First-principles data

BiSb₂Se₃Y₆ [C2/m]; r2SCAN+rVV10; abs. cross section per particle volume (small sphere in water, 400–700 nm) 13 μm²/μm³; abs. cross section per particle volume (small sphere in water, 700–1350 nm) 16 μm²/μm³
AsNbO₆Sn [P312]; HSE06 hybrid DFT (remark: without LO-TO splitting); top zone-centre optical mode 779 1/cm